| crystal | space group | case | functional | remark | result |
|---|---|---|---|---|---|
| TaSe2/single-layer PtSe2 contact | - | - | r²SCAN+rVV10 | - | unrelaxed separation energy per unit area 0.294 J/m²; interfacial spacing 3.32 angstrom; WF of the contact 5.59 eV; change in E_vac after adding the 2D layer -0.193 eV |
| MgCaGe | Pnma | electrons as charge carriers | r²SCAN + spin-orbit coupling | The undoped crystal's own electrons and holes change the coefficient by 10 μV/K or more up to 10¹⁸ per cm³ at 300 K, up to 10¹⁹ at 600 K and up to 10²⁰ at 900 K, and the second set's often at heavier doping and lower temperature too. Those values hang on the gap, and on giving electrons and holes the same relaxation time. r2SCAN usually makes a gap too narrow. HSE06 gives these bands a gap of 0.27 eV | Seebeck coefficient at room temperature and a carrier concentration of 1e+18 cm⁻³ -279 uV/K; Seebeck coefficient at room temperature and a carrier concentration of 1e+19 cm⁻³ -326 uV/K; Seebeck coefficient at room temperature and a carrier concentration of 1e+20 cm⁻³ -155 uV/K; Seebeck coefficient at room temperature and a carrier concentration of 1e+21 cm⁻³ -56 uV/K |
| ThCr2Si2-type Rh2BaAs2 | I4/mmm | - | r2SCAN | - | orientation-averaged linear expansion coefficient α(300 K) 13.6 ×10⁻⁶ K⁻¹; mean linear CTE at room temperature (full QHA) 15.3 ×10⁻⁶ K⁻¹; mean Gruneisen coefficient γ(300 K) 1.69; thermal pressure slope αV·KT at room temperature 3.2 MPa/K; volumetric expansion from zero-point vibrations relative to the static lattice 0.38 % of volume |
| RuAl(100) on top of InN(11-20) | - | - | r²SCAN+rVV10 | this method failed a lab check: work of separation | ideal work of separation (W_sep) 3.52 J/m² |
| GaGeO3 | P-31m | Cl on the O site (ClO) | DD-RSH-CAM | further charges may be stable | trap level Et − Ev (+/-) 4.64 eV; trap depth Ec − Et (+/-) 0.82 eV |
| AgCuLa | C2/m | - | r2SCAN | - | dNN(Cu–Cu) 2.51 angstrom; minimum copper–silver bond distance d_min 2.69 angstrom; minimum lanthanum–copper bond distance d_min 3.02 angstrom |
| In2Bi2Se5 | P-3m1 | electrons as charge carriers | r²SCAN + spin-orbit coupling | The undoped crystal's own electrons and holes change the coefficient by 10 μV/K or more up to 10²¹ per cm³ at 300 K, up to 10²¹ at 600 K and up to 10²¹ at 900 K, and the second set's often at heavier doping and lower temperature too. Those values, of which some even have their sign reversed, hang on the overlap, and on giving electrons and holes the same relaxation time. r2SCAN can close a real gap. HSE06 gives these bands no gap | (S²σ/τ)_max at T = 900 K 10 ×10¹⁰ W/(m K² s) |
| SrNi2P2 | I4/mmm | - | HSE06 | - | average DOS within approximately ±0.2 eV of the Fermi level 0.427 states/eV per atom; arithmetic mean of the Voigt and Reuss shear moduli 41.53 GPa; Hill Young's modulus EH 103.2 GPa; elastic constant C11 183.8 GPa; elastic constant C12 7.84 GPa; elastic constant C13 45.94 GPa |
| YNd2Li3Se6 | C2/m | - | r2SCAN | - | average electron effective mass 0.45 m₀ |
| NiTi2Hf | P4/mmm | - | r2SCAN | - | DOS at the Fermi level 0.95 per eV per atom |
| melt-quenched amorphous O0.6667Sn0.3333 | - | electrons trapped by the film itself, avg. over sites | r2SCAN | the same calculation in HSE06 failed its lab check; a learned potential made the glass; only 1 of 6 sites gave a value | trap level Et − Ev (0/2-) 2.54 eV |
| Ga3CdSr | I-4m2 | - | r2SCAN | - | average partial charge on strontium by Bader partitioning 1.37 e; average partial charge on cadmium by Bader partitioning -0.18 e; average partial charge on gallium by Bader partitioning -0.40 e |
| CuPdSr | P-6m2 | - | r2SCAN | - | shear modulus of elasticity 25.4 GPa; Young's modulus 66.9 GPa; Poisson coefficient 0.32; crystallographic density Dx 6.30 g cm⁻³; modulus of hydrostatic compression 57.6 GPa; universal anisotropy 0.24 |
| InSrTlF6 | Imma | - | r2SCAN | - | average partial charge on thallium by Bader partitioning 0.91 e; average partial charge on strontium by Bader partitioning 1.73 e; average partial charge on indium by Bader partitioning 2.17 e; average partial charge on fluorine by Bader partitioning -0.80 e |
| ZnMoNb6 | I4/mmm | - | r2SCAN | - | σ_abs/V for a small spherical nanoparticle in water at λ = 400–700 nm 12 μm²/μm³; σ_abs/V for a small spherical nanoparticle in water at λ = 700–1350 nm 3.2 μm²/μm³ |
| Nb20AlGdLi2O32 | P1 | - | r2SCAN | - | crystallographic density Dx 5.76 g cm⁻³; energy relative to competing phases 123 meV/atom; E_coh per atom 6.62 eV atom⁻¹ |